First-principles data

r²SCAN with HSE06 band edges gives Ba-site K (KBa) in witherite (BaCO3) (remark: further charges may be stable) a PL FWHM (300 K, electron capture, initial charge 0) of 0.68 eV.
r²SCAN+SOC gives Ca substituting for In in phi-AgIn2 (I4/mcm) (1 in 16) a density of states N(E) averaged over approximately E_F ± 0.4 eV of 0.364 states/eV per atom.